Simulation summary

formula & symmetry & case & functional & remark & result \\
\hline
Ga$_2$SbSe$_4$ & P4/nnc, No. 126 & As on the Se site (As$_\text{Se}$), in the growth limit that most favours this defect & r²SCAN+rVV10 with HSE06 band edges & - & defect formation enthalpy with the Fermi energy at midgap 0.37 eV \\
SrZrSi2O7 & P21/c & - & DFT (r2SCAN) & - & B/G 1.99; longitudinal wave speed c$_L$ 6.78 km s⁻¹; shear wave velocity 3.72 km s⁻¹; average sound velocity 4.14 km s⁻¹; Debye temperature (Θ$_D$) 519 K; lower limit of lattice thermal conductivity 1.4 W/(m K) \\
ZrSnSe3 & C2/m & - & r²SCAN+rVV10 shifted to the HSE06 gap & - & refractive index at 589 nm in a direction 11° from the a axis 3.75; principal refractive index at 589 nm (axis inclined 44° to c) 4.39; index of refraction along b at a wavelength of 589 nm 4.60 \\
amorphous As31Ag11S58 & - & - & r²SCAN+rVV10 & a learned potential made the glass; its conductivities tend to be high & minimum thermal conductivity at 300 K (Cahill-Pohl model) 0.39 W/(m K); glass-limit thermal conductivity from Cahill's formula for T ≫ Θ$_D$ 0.40 W/(m K); longitudinal acoustic velocity 2.93 km s⁻¹; transverse speed of sound 1.56 km s⁻¹ \\